Simulation summary

formula & symmetry & theory & remark & result \\
\hline
CaVSi4O11 & Pna21 & r²SCAN+U & - & cell volume (Z = 4) 1041 Å³ \\
Pt5TlSi & P4/mmm & SevenNet-0 (machine-learned potential) & - & cell volume (Z = 1) 117.0 Å³; volume per atom 16.72 Å³ \\
Pb2Cd6Se4Te3S & Fmm2 & PET-OMat-S (machine-learned potential) & - & cell volume 2191 Å³; number of atoms in the cell 64 \\
Ti3Ag3Au & Cmmm & PET-OMat-S (machine-learned potential) & - & cell volume 480.7 Å³; number of formula units Z 4 \\
NaFeAs & P4/nmm & DFT (PBE) & doubtful & cell volume (Z = 2) 106.2 Å³ \\
Li3PSe4 & Pmn21 & DFT (r2SCAN) & - & cell volume 371.0 Å³; number of formula units Z 2 \\
CsCl-type RuHf & - & DFT (PBEsol) & - & cell volume (Z = 1) 32.82 Å³ \\
Mg3AlSb3 & Pnma & DFT (r2SCAN) & - & cell volume (28 atoms) 699.2 Å³ \\
Cs3NaTe & Pm-3m & DFT (PBEsol) & - & cell volume (5 atoms) 390.4 Å³ \\
PdRuSi & P-62m & MACE-MPA-0 (machine-learned potential) & - & cell volume (9 atoms) 126.3 Å³ \\
MoNb3C2N2 & P3m1 & hybrid DFT (HSE06) & - & cell volume 85.63 Å³; number of formula units Z 1 \\
Co2(AsO4)Cl & P21/m & r²SCAN+U & - & cell volume (Z = 2) 225.6 Å³; volume per atom 14.10 Å³ \\
ZnPbCl6 & R-3 & MACE-MPA-0 (machine-learned potential) & - & cell volume (hexagonal axes) 628.7 Å³; number of atoms in the cell 24; volume per atom 26.20 Å³ \\
K3InBr4 & I4/mmm & MACE-MPA-0 (machine-learned potential) & - & cell volume 607.1 Å³; number of atoms in the cell 16; volume per atom 37.94 Å³ \\
VAu4 & I4/m & DFT (r2SCAN) & not the ground state & cell volume (Z = 2) 169.3 Å³ \\
TiNbSi4 & F222 & DFT (PBEsol) & - & cell volume (24 atoms) 338.3 Å³ \\